Simulation summary

Crystal, Symmetry, Functional, Total spin moment [μB per formula unit]
Rh5Co, P-3m1, r²SCAN, 2.87